We ran r²SCAN+D3 on tetragonal yttrium nickel borocarbide (YNi2B2C) (I4/mmm) and found that its cell volume (12 atoms) is 127.3 Å³.

We ran PET-MAD-S 1.6 (machine-learned potential) on trigonal AlAs2Ga2Sb (P3m1) and found that its volume of the conventional unit cell is 148.9 Å³, its number of formula units Z is 1 and its volume per atom is 24.81 Å³.

When tetragonal KRb3Pt2H4 (potassium rubidium platinum hydride) (P-4m2) is calculated with PET-OMAD-S (machine-learned potential), the volume of the conventional unit cell (10 atoms) is 253.6 Å³ and the volume per atom is 25.36 Å³.

We ran r2SCAN on Co2FeSb (Fm-3m) and found that its unit cell volume (Z = 4) is 214.9 Å³.

When monoclinic sodium trihydrogen selenite (NaH3Se2O6) (P2_1/c) is calculated with PBE, the unit-cell volume is 315.1 Å³ and the number of atoms in the cell is 24.

We ran PET-OMat-S (machine-learned potential) on tetragonal AgGaSeTe (P4mm) and found that its unit-cell volume is 94.05 Å³ and its number of atoms in the cell is 4.

We ran r2SCAN on rhombohedral Pt2CuSn4 intermetallic (R-3m) and found that its cell volume (hexagonal axes, Z = 3) is 438.7 Å³ and its volume per atom is 20.89 Å³.

When monoclinic zirconium tungstate (ZrW2O8) (C2/c) is calculated with PBEsol, the unit-cell volume is 558.3 Å³ and the number of formula units Z is 4.

When triclinic K2LiO24P3Ta6 (P1) is calculated with r2SCAN, the cell volume (Z = 1) is 528.5 Å³ and the volume per atom is 14.68 Å³.

When orthorhombic barium cuprate (BaCuO2) (Cmcm) is calculated with r2SCAN, the cell volume is 263.6 Å³, the number of formula units Z is 4 and the volume per atom is 16.48 Å³.

We ran PBE on Nd8CoGa3 (P63mc) and found that its unit cell volume is 669.6 Å³ and its number of formula units Z is 2.

When monoclinic As2K4PSbSn4 (Cm) is calculated with r2SCAN, the conventional cell volume is 778.1 Å³, the number of atoms in the cell is 24 and the volume per atom is 32.42 Å³.